DFT results

| compound | symmetry | theory | electronic permittivity by r2SCAN |
|---|---|---|---|
| Ba2AgScO4 | P4/mmm | r2SCAN | 4.48 |
| GaVO4 | I-4 | r2SCAN | 2.80 |